DFT results

We ran r²SCAN on Cu6Zn in R-3, rhombohedral and found that its interband ε2 (3 eV) is 5.0 and its interband ε2 (5 eV) is 7.7.